At the r2SCAN with HSE06 band edges level, vanadium on the Ta site in Ta<sub>9</sub>VO<sub>25</sub> [I-4, No. 82] (8g (0.12, 0.68, 1.0)) shows a (0/-) level relative to the valence band maximum of 2.62 eV, a (0/-) level's depth below the conduction band minimum of 1.43 eV, a (-/2-) level relative to the valence band maximum of 3.27 eV and a (-/2-) level's depth below the conduction band minimum of 0.77 eV.
At the r2SCAN with HSE06 band edges level, Al on Si's site in SiO2 [I-42d] (remark: further charges may be stable) shows a (0/-) level relative to the valence band maximum of 2.98 eV and a (0/-) level's depth below the conduction band minimum of 4.73 eV.
At the DD-RSH-CAM level, O vacancy in Ge3O4 [P42/mbc] (site 8g at 0.33 0.83 0.25) (remark: further charges may be stable) shows a (-/2-) level relative to the valence band maximum of 2.69 eV and a (-/2-) level's depth below the conduction band minimum of 1.18 eV.
At the DD-RSH-CAM level, a vacancy on the Se sublattice in wurtzite CdSe (remark: further charges may be stable) shows a (2+/0) level relative to the valence band maximum of 1.40 eV and a (2+/0) level's depth below the conduction band minimum of 0.70 eV.
At the HSE06 hybrid DFT level, C on Al's site next to Si on Al's site in α-Al2O3 [R-3c] shows a (3+/2+) level relative to the valence band maximum of 0.08 eV, a (3+/2+) level's depth below the conduction band minimum of 8.03 eV, a (2+/+) level relative to the valence band maximum of 4.38 eV, a (2+/+) level's depth below the conduction band minimum of 3.72 eV, a (+/0) level relative to the valence band maximum of 4.73 eV and a (+/0) level's depth below the conduction band minimum of 3.38 eV.
At the r2SCAN with HSE06 band edges level, the O self-interstitial in zircon-type LuVO<sub>4</sub> shows a (2+/+) level relative to the valence band maximum of 0.08 eV, a (2+/+) level's depth below the conduction band minimum of 4.40 eV, a (+/0) level relative to the valence band maximum of 1.07 eV, a (+/0) level's depth below the conduction band minimum of 3.40 eV, a (0/2-) level relative to the valence band maximum of 3.19 eV and a (0/2-) level's depth below the conduction band minimum of 1.29 eV.
At the r2SCAN+rVV10 with HSE06 band edges level, a vanadium substitutional on Hf in Hf<sub>2</sub>TiS<sub>6</sub> [C2/m, No. 12] shows a (+/0) level relative to the valence band maximum of 0.39 eV, a (+/0) level's depth below the conduction band minimum of 0.92 eV, a (0/-) level relative to the valence band maximum of 0.56 eV and a (0/-) level's depth below the conduction band minimum of 0.75 eV.
At the r2SCAN with HSE06 band edges level, a H interstitial in Ca<sub>2</sub>Zr<sub>3</sub>O<sub>8</sub> [C2/m, No. 12] shows a (+/-) level relative to the valence band maximum of 4.28 eV and a (+/-) level's depth below the conduction band minimum of 1.12 eV.
According to r2SCAN with HSE06 band edges, a Cl substitutional on O in alpha-quartz-type BAsO<sub>4</sub> (on the 6c site with fractional coordinates (0.13, 0.72, 0.29)) has a (+/-) level relative to the valence band maximum of 4.02 eV and a (+/-) level's depth below the conduction band minimum of 2.54 eV.
According to r2SCAN+rVV10 with HSE06 band edges, a Li interstitial in rock-salt SrTe [Fm-3m, No. 225] has a (+/0) level relative to the valence band maximum of 2.40 eV and a (+/0) level's depth below the conduction band minimum of 0.05 eV.
According to r2SCAN with HSE06 band edges, Cl on S's site in sulvanite Cu3NbS4 [P-43m] has a (+/0) level relative to the valence band maximum of 1.71 eV, a (+/0) level's depth below the conduction band minimum of 0.92 eV, a (0/-) level relative to the valence band maximum of 2.59 eV and a (0/-) level's depth below the conduction band minimum of 0.04 eV.
At the HSE06 hybrid DFT level, S on N's site in Mg2VN3 [Cmc21] (site 8b at 0.15 0.18 0.58) (remark: further charges may be stable) shows a (+/0) level relative to the valence band maximum of 1.97 eV and a (+/0) level's depth below the conduction band minimum of 1.09 eV.
At the DD-RSH-CAM level, a vacancy on the Sr sublattice in Sr<sub>2</sub>AlGeP [P2<sub>1</sub>/m, No. 11] (atomic position 2e: 0.18, 0.25, 0.4) shows a (0/2-) level relative to the valence band maximum of 0.28 eV and a (0/2-) level's depth below the conduction band minimum of 0.38 eV.
At the HSE06 hybrid DFT level, a Sn substitutional on Ga in glassy Ga<sub>2</sub>O<sub>3</sub> (⟨…⟩ over sites) (remark: this method failed its lab check; a learned potential made the glass; often metastable) shows a (+/0) level relative to the valence band maximum of 3.82 eV and a (+/0) level's depth below the conduction band minimum of -0.09 eV.
According to r2SCAN+rVV10 with HSE06 band edges, S on Mo's site in 2H-MoS2 [P63/mmc] has a (0/-) level relative to the valence band maximum of 0.80 eV, a (0/-) level's depth below the conduction band minimum of 0.68 eV, a (-/2-) level relative to the valence band maximum of 1.41 eV and a (-/2-) level's depth below the conduction band minimum of 0.07 eV.
According to HSE06 hybrid DFT, Ag on the Mg site in alpha-MgAgSb has a (0/-) level relative to the valence band maximum of 0.00 eV and a (0/-) level's depth below the conduction band minimum of 0.30 eV.